First-principles data

* (1 0 1) TiNb$_{2}$Ga$_{4}$ surface (space group I4/mmm), film 12.6 angstroms in thickness: PBEsol+DMFT electronic specific heat coefficient C$_{el}$/T 9.373 mJ/(mol K²)
* B2 TiRu: PBEsol+DMFT electronic specific heat coefficient C$_{el}$/T 1.316 mJ/(mol K²)